DFT results

According to PBEsol, InGa2Al3Sb6 (P3m1) has a unit cell volume (12 atoms) of 357.9 Å³ and a volume per atom of 29.82 Å³.
At the PBE+D3(BJ) level, Sb2SeTe2 (R3m) shows a unit cell volume (hexagonal axes) of 443.0 Å³, a number of atoms in the cell of 15 and a volume per atom of 29.53 Å³.
At the SevenNet-l3i5 (machine-learned potential) level, NaSb (P21/c) shows a unit cell volume (16 atoms) of 490.0 Å³.
At the r²SCAN+rVV10 level, D022 TaNi3 (I4/mmm) shows a unit cell volume (Z = 2) of 95.15 Å³ and a volume per atom of 11.89 Å³.
At the r2SCAN level, La2IrPdP2 (P-6m2) shows a conventional cell volume of 125.9 Å³ and a number of atoms in the cell of 6.
According to PET-OMat-S (machine-learned potential), Hg5SeTe4 (R3m) has a volume of the unit cell (hexagonal axes) of 1073 Å³ and a number of atoms in the cell of 30.
According to PBEsol, TiNbO4 (Cmmm) has a volume of the unit cell (Z = 2) of 132.2 Å³.
According to r2SCAN, KZnSiP2 (C2/m) has a unit cell volume of 435.4 Å³, a number of atoms in the cell of 20 and a volume per atom of 21.77 Å³.
According to HSE06, ZnIn2PbAs4 (I-42m) has a unit cell volume (Z = 2) of 442.8 Å³.
According to r2SCAN, hexagonal YSi2 has a volume of the conventional unit cell of 57.37 Å³, a number of atoms in the cell of 3 and a volume per atom of 19.12 Å³.
According to r2SCAN, HfS (I41md) has a cell volume of 136.9 Å³, a number of formula units Z of 4 and a volume per atom of 17.11 Å³.
According to r2SCAN, MgSc2Zn (Fm-3m) has a unit cell volume of 328.7 Å³ and a number of atoms in the cell of 16.
At the r2SCAN level, BiAlO3 (R3m) shows a conventional cell volume (hexagonal axes, 15 atoms) of 167.7 Å³.
According to optB88-vdW, Ca2MgTe2S (Immm) has a cell volume (12 atoms) of 329.3 Å³ and a volume per atom of 27.44 Å³.
At the PET-OMAD-S (machine-learned potential) level, Pb4SSeTe2 (Fmmm) shows a conventional cell volume of 1936 Å³ and a number of formula units Z of 8.
At the HSE06 level, Rb2CdZnSb2 (P-6m2) shows a unit-cell volume of 217.7 Å³, a number of formula units Z of 1 and a volume per atom of 36.28 Å³.
At the PET-OMat-S (machine-learned potential) level, orthorhombic YAlO3 shows a cell volume V (Z = 4) of 208.6 Å³.
At the PBEsol level, CdHgZnTe3 (Imm2) shows a unit cell volume (12 atoms) of 386.7 Å³.
At the r²SCAN+rVV10 level, AgGaTe2 (I-42d) shows a cell volume V of 482.2 Å³ and a number of formula units Z of 4.
According to PBE, MoGeSi (I4mm) has a cell volume of 86.68 Å³ and a number of atoms in the cell of 6.
At the vdW-DF-cx level, β-pyrochlore CsOs2O6 shows a unit-cell volume of 1050 Å³ and a number of atoms in the cell of 72.
At the PET-OMAD-S (machine-learned potential) level, CsCdBrCl2 (P4/mmm) shows a cell volume V (5 atoms) of 149.0 Å³.
According to WC, Ba2Ca3Bi2O2 (P-4m2) has a cell volume V of 252.3 Å³ and a number of atoms in the cell of 9.
At the r²SCAN+U level, Tl3VO5 (P4/nmm) shows a cell volume of 316.3 Å³, a number of formula units Z of 2 and a volume per atom of 17.57 Å³.